Simulation summary

compound & symmetry & system & functional & remark & result \\
\hline
PdSnS$_{4}$ & P2/m & - & r²SCAN+rVV10 & - & occupation n_4d per Pd atom 8.5; DOS-weighted average of E − E$_{VBM}$ over occupied Pd 4d states -4.19 eV; occupation n_5s per Sn atom 1.2; DOS-weighted average of E − E$_{VBM}$ over occupied Sn 5s states -8.09 eV; occupation n_5p per Sn atom 2.0; occupation n_3p per S atom 4.4 \\
Mg$_{4}$HgS$_{5}$ & I$\bar{4}$ & - & r2SCAN meta-GGA & - & crystal density 3.27 g/cc; E$_{hull}$ (compound itself excluded from the hull) 32 meV per atom; cohesive energy 3.56 eV atom⁻¹ \\
RbPaV$_{2}$O$_{7}$ & P4/mmm & - & r²SCAN shifted to the HSE06 gap & - & ordinary index n$_{o}$ at 589 nm (E ⊥ c) 2.44; real part of the refractive index for E ∥ c at 589 nm 2.47 \\
Mn$_{3}$NF$_{3}$ & Pm$\bar{3}$m & - & r²SCAN+U & - & enthalpy of formation -1.96 eV atom⁻¹ \\
monoclinic zirconia & P2$_{1}$/c & F-C pair (FO–CO) & r2SCAN meta-GGA & - & metastable charge-state transition level (−/0) referenced to the VBM 1.73 eV \\
YSn & Cmcm & - & r2SCAN meta-GGA & - & ρλ along the worst axis 51.4 ×10⁻¹⁶ Ω m² \\
Mg3Pd6Ag2Au & C2/m & - & DFT (PBEsol) & - & lowest ω$_{opt}$(Γ) (< 0 if imaginary) 56.65 cm⁻¹ \\
CoInZrS$_{3}$ & Cmcm & - & r2SCAN meta-GGA & - & effective mass of holes in the c direction 0.31 m_0; m*$_{h}$,a 1.2 m_0; hole effective mass along the b axis 4.1 m_0 \\
natrochalcite-type RbCu$_{2}$H$_{3}$Se$_{2}$O$_{10}$ & - & - & r2SCAN meta-GGA & - & energy above hull (E$_{hull}$) 0.0 meV per atom; cohesive energy 3.70 eV atom⁻¹; crystal density 4.12 g/cc \\
amorphous SiAlON (20.2 at.% Si, 17.9 at.% Al, 50.7 at.% O and 11.1 at.% N) & - & - & r2SCAN meta-GGA & a learned potential made the glass & dielectric constant κ (static) 6.945 \\
Pnma BeAl2O4(010) on F-43m CdTe(100) & - & - & r²SCAN+rVV10 with HSE06 band edges & - & valence band offset of BeAl$_{2}$O$_{4}$ with respect to CdTe -3.64 eV; conduction band offset of BeAl$_{2}$O$_{4}$ with respect to CdTe 3.48 eV \\
Pr$_{4}$N$_{3}$ & R$\bar{3}$m & - & DFT (PBEsol) & 4f moments left out & largest atomic magnetic moment 0.03 Bohr magnetons; saturation magnetization 0.03 T; absolute spin polarisation at the Fermi level 23 % \\
TlCuThTe$_{3}$ & Cmcm & - & r²SCAN+rVV10 & - & conduction-band density-of-states effective mass 1.6 m_0; N$_{c}$ at 300 K 4.9e+19 cm⁻³; E$_{CB2}$ − E$_{CB1}$ 0.00 eV; effective mass (holes) 0.90 m_0; DOS effective mass m*$_{DOS}$ (holes) 2.8 m_0; effective density of states for holes at T = 300 K 1.2e+20 cm⁻³ \\
Mn3OF5 & P1 & - & r²SCAN+U & - & enthalpy of formation -2.73 eV atom⁻¹ \\
Nb$_{2}$VB$_{6}$ & P6/mmm & - & r2SCAN meta-GGA & - & ρλ along the worst axis 9.63 ×10⁻¹⁶ Ω m² \\
Ti$_{2}$MoGa & P4/mmm & - & PET-OMAD-S (machine-learned potential) & - & elastic stiffness coefficient c$_{44}$ 55.87 GPa; ν$_{VRH}$ 0.328; polycrystalline longitudinal sound velocity 5.481 km/s; transverse wave speed c$_{T}$ in a polycrystalline solid 2.772 km/s; θ$_{D}$ from the mean sound velocity 372.7 K \\
Ag$_{2}$In$_{2}$Te$_{3}$S & C2 & - & GW (G0W0 from r²SCAN) & - & computed minimum vertical band gap 0.947 eV \\
LiNdTi2O6 & Pmc21 & at 600 K & r2SCAN meta-GGA & - & cubic anharmonicity of the forces at classical thermal amplitudes as a percentage of the harmonic term 20; Γ$_{4ph}$ as a percentage of Γ$_{total}$ for heat-carrying phonons 8; coherence contribution to lattice thermal conductivity in percent 37 \\
SrNbSbO6 & P-31c & - & r2SCAN meta-GGA & - & principal component of the electric field gradient at the oxygen site 5.90 ×10²¹ V/m²; asymmetry parameter η of the O EFG tensor 0.34; abs(C$_{Q}$) for O 3.65 MHz; highest-frequency O NQR line 1.07 MHz \\
K$_{2}$Ni$_{2}$HfSe$_{4}$ & P$\bar{1}$ & - & HSE06 hybrid DFT & - & computed minimum direct band gap 0.76 eV; computed E$_{gap}$ with SO coupling 0.76 eV \\
2D heterostructure In2Se3-tet/SiH & - & - & r²SCAN+rVV10 & - & interface binding energy 7.97 meV/Å^2; vdW gap width 2.781 Å; interface dipole Δ -0.003 eV \\
CdBe$_{4}$Te$_{5}$ & I$\bar{4}$m2 & Ge replacing Te (GeTe) & the study of a defect (r²SCAN+rVV10, against HSE06's band edges) & - & defect formation energy for a midgap Fermi level, minimized over the allowed atomic chemical potentials 0.92 eV \\
LiTlPbO$_{4}$ & Imma & - & r2SCAN meta-GGA & - & principal component of the electric field gradient at the lithium site 0.045 ×10²¹ V/m²; asymmetry parameter η of the Li EFG tensor 0.79; abs(C$_{Q}$) for Li 0.044 MHz; highest-frequency Li NQR line 0.024 MHz; principal component of the electric field gradient at the thallium site 11.5 ×10²¹ V/m²; asymmetry parameter η of the Tl EFG tensor 0.92 \\
ZnPSe & Pmn21 & on the lattice of CoPSe & HSE06 hybrid DFT & - & computed electronic band gap 0.00 eV \\